Simulation summary

formula; symmetry; case; functional; remark; result
CaRh4In; F-43m; -; r²SCAN; -; "colour parameter L* 86; CIELAB a* 1; CIELAB yellow-blue coordinate b* 2; CIELAB chroma C* 3"
h-BN; P63/mmc; B on N's site next to C on N's site; HSE; -; "net spin moment at charge +1 0 μB; net spin moment at charge 0 1 μB; net spin moment at charge -1 0 μB; net spin moment at charge -2 1 μB"
NaAg4F5; I4/m; -; HSE; -; "calculated smallest direct gap 1.89 eV; calculated band gap including spin-orbit coupling 1.75 eV"
Ti4CoNiP2; Pm; -; r²SCAN; -; "second-order elastic constant C44 121 GPa; second-order elastic constant C55 93.2 GPa; second-order elastic constant C66 115 GPa; second-order elastic constant C15 -11.8 GPa; second-order elastic constant C25 6.5 GPa; second-order elastic constant C35 -19.7 GPa"
NiPd2Sn4; C2/m; -; r²SCAN; -; B_0 103 GPa
Ca2MgIn; Cmcm; -; r²SCAN; -; "small-sphere absorption in water over the 400–700 nm range 35 μm²/μm³; small-sphere absorption in water over the 700–1350 nm range 4.7 μm²/μm³"
α-Mg2C3; -; -; r²SCAN; -; "mean coefficient of linear thermal expansion at 1000 K 10.6 ppm/°C; mean coefficient of linear thermal expansion at 1300 K 10.8 ppm/°C"
xenotime TmPO4(110) surface; -; 2 O termination above TmP, from the bulk band edges; r²SCAN; 4f levels left out; surface EA 1.4 eV
C12H28Cl2CuN4O10; P-1; -; r2SCAN+rVV10; -; "minimum hydrogen–oxygen bond distance d_min 0.97 angstrom; minimum nitrogen–hydrogen bond distance d_min 1.02 angstrom; minimum hydrogen–carbon bond distance d_min 1.09 angstrom; minimum oxygen–chlorine bond distance d_min 1.45 angstrom; minimum nitrogen–copper bond distance d_min 2.02 angstrom"
PdPtFe6; P-6m2; -; MACE-MPA-0 (machine-learned potential); -; "G_Hill 33.82 GPa; Hill Young's modulus E_H 94.00 GPa; elastic stiffness constant C11 184.5 GPa; elastic stiffness constant C12 136.2 GPa; elastic stiffness constant C13 96.63 GPa; elastic stiffness constant C33 254.4 GPa"
MgCd2S3; Cmc21; -; derived from HSE06, and from the study of doping limits (r2SCAN+rVV10, against HSE06's band edges); -; doping-limit window width 3.28 eV
NaLiBrCl; P63mc; -; r2SCAN+rVV10; -; "V_zz at the Na nucleus 0.41 ×10²¹ V/m²; EFG asymmetry parameter η at the Na site 0.00; magnitude of the Na quadrupole coupling constant 1.04 MHz; highest ν_NQR(Na) 0.520 MHz; V_zz at the Li nucleus -0.106 ×10²¹ V/m²; EFG asymmetry parameter η at the Li site 0.00"
Mn6Co5Ga; Cmmm; -; r²SCAN; -; B_0 152 GPa
R-3 ZnPdF6(11-20) on C2/c Y2GeO5(110); -; -; r2SCAN+rVV10; -; "work per unit area to separate the interface into two free surfaces 1.40 J m⁻²; minimum distance across the interface d_min 1.90 angstrom; interfacial dipole energy 1.41 eV"
YVN2; P63/mmc; -; HSE; -; "calculated minimum direct energy gap 0.620 eV; G_Hill 155.6 GPa; Hill Young's modulus E_H 383.5 GPa; elastic stiffness constant C11 417.0 GPa; elastic stiffness constant C12 140.0 GPa; elastic stiffness constant C13 115.4 GPa"
CdBeS2; Pmc21; -; r²SCAN; -; "refractive index for light polarized along the a axis 2.254; n_b 2.338; n_c 2.323"
Au2AlGaSe4; I-4; -; rSCAN; -; E_form -0.5 eV atom⁻¹
LiPuO3; Pnma; -; r²SCAN; -; "N_V (300 K) 5.4e+19 cm^-3; energy separation to the next valence band of the same spin 0.11 eV; energy distance to the opposite-spin VBM 1.40 eV"
BaSrMgAs2; Cmc21; -; HSE06 + SOC; -; intrinsic electrical conductivity divided by the relaxation time at 900 K 0.00069 ×10¹⁸ per Ω m s
RbTcCl6; R-3m; -; r²SCAN; -; "Curie temperature 192 K; T_MF 264 K; T_CW 264 K; bandwidth of spin-wave excitations 135 meV"
In6Ge2IrO8; Fm-3m; -; r²SCAN; -; magnetic moment per atom 0.0 μB per atom
SrLaMgRuO6; Pc; at a temperature of 600 K; r²SCAN; -; "third-order anharmonic force in classically sampled thermal configurations as a percent of the harmonic force 20; percentage contribution of four-phonon processes to the scattering of heat-carrying phonons 14; percentage contribution of tunneling to thermal conductivity 32"
CuMn(SeO4)2; C2/m; -; r2SCAN+U; -; CBM effective mass 3.40 mₑ
Ta2Fe2Ir3Rh; Fmmm; -; r²SCAN; -; magnetic moment per atom 0.7 μB per atom
wurtzite AlSb; P63mc; +1.5% biaxial strain in the (0001) plane, other dimensions held; rSCAN; -; "total energy per atom referenced to zero strain 5.537 meV/atom; mean in-plane stress σ_∥ (positive = tensile) 1.955 GPa"
SrAgCuGe2; I-4m2; -; GGA-PBEsol; -; lowest optical phonon frequency at Γ (imaginary shown as negative) 53.23 1/cm
ZrSe3(001)/SiGe(110); -; -; r2SCAN+rVV10 with HSE06 band edges; -; "valence band step from the substrate to the film -0.419 eV; conduction band step from the substrate to the film -0.480 eV"
YBS3; C2/m; (001) plane strained biaxially by +1.5%; HSE; -; "longest Y–neighbour distance in the first coordination sphere 3.027 angstrom; (001) out-of-plane strain -1.413 %"
NbRu2P12; C2/c; -; r²SCAN; metallic, and in good metals electrons carry most of the heat; "Pugh's ductility index (B/G) 1.35; longitudinal sound velocity 7.79 km s⁻¹; transverse elastic wave velocity v_t 4.76 km s⁻¹; average acoustic velocity 5.25 km s⁻¹; Debye temperature θ_D 626 K; κ_L,min 1.5 W/m-K"
beta-SeO2; -; -; r2SCAN+rVV10; -; "average volume of selenium atoms by Bader partitioning 14.0 Å3; average volume of oxygen atoms by Bader partitioning 13.9 Å3"
C6H11NO5; P1; +0.5% uniaxial strain along [010]; DD-r2SCANH; -; calculated minimum direct energy gap 9.345 eV
AcCrRuO6; C2; -; r2SCAN+U; -; magnetic moment per atom 0.0 μB per atom